Calculated properties

compound, symmetry, functional, reflectance (450 nm) [%], reflectance (550 nm) [%], reflectance (633 nm) [%], reflectance (650 nm) [%]
Zr4CuZn, P4/mcc, DFT-r2SCAN, 53, 59, 62, 63
PdCuAuIn, F-43m, DFT-r2SCAN, 35, 62, 74, 80
SrPt2Ge2, I4/mmm, DFT-r2SCAN, 37, 53, 65, 67
YIr4Zn8, I4/mmm, DFT-r2SCAN, 40, 39, 54, 56
La4SiSbS2, P2/m, r2SCAN+rVV10, 33, 30, 29, 29
ThSc3Ru4, R-3m, DFT-r2SCAN, 46, 47, 51, 51
NbV5C3, C2/m, DFT-r2SCAN, 51, 54, 53, 53
CuTe, P4/nmm, r2SCAN+rVV10, 13, 64, 71, 70